Formula & Symmetry & Functional & Result \\
\hline
Sc$_{4}$AsTe$_{4}$ & I4/m & r2SCAN & unit cell volume 486.7 Å³; number of formula units Z 2 \\
ZnGeO$_{3}$ (zinc metagermanate) & C2/c & rigid-ion Morse (force field) & unit cell volume 532.3 Å³; number of atoms in the cell 40; volume per atom 13.31 Å³ \\
NaZn$_{4}$P$_{3}$ & C2/m & PBEsol & unit cell volume (16 atoms) 289.1 Å³ \\
Cd$_{8}$S$_{6}$SeTe & R3m & r2SCAN50 & unit cell volume (hexagonal axes) 1268 Å³; number of formula units Z 3 \\
Ti$_{5}$Fe$_{8}$Ge$_{3}$ & Pm$\bar{3}$m & r2SCAN & unit cell volume (16 atoms) 192.6 Å³ \\
V$_{3}$W$_{3}$Ge$_{2}$ & R32 & r2SCAN & unit cell volume (hexagonal axes) 340.7 Å³; number of atoms in the cell 24 \\
SiC & Cm & PET-OMat-S (machine-learned potential) & unit cell volume (Z = 10) 217.9 Å³ \\
B$_{2}$SbAs & I$\bar{4}$2d & HSE06+D3 & unit cell volume 241.4 Å³; number of atoms in the cell 16 \\
LiMgRhSn & F$\bar{4}$3m & PBEsol & unit cell volume 255.5 Å³; number of formula units Z 4; volume per atom 15.97 Å³ \\
AlIn3N4 & P63mc & MACE-MPA-0+D3(BJ) (machine-learned potential) & unit cell volume 227.5 Å³; number of formula units Z 2; volume per atom 14.22 Å³ \\
Li2BaMg2Ge2 & R-3m & r2SCAN & unit cell volume (hexagonal axes, Z = 3) 479.1 Å³ \\
CV2 & P-3m1 & GFN1-xTB (tight binding) & unit cell volume (Z = 1) 32.29 Å³ \\